Computed values

Ni2Pa3 (R-3); r2SCAN meta-GGA; net magnetic moment 0.0 μB per atom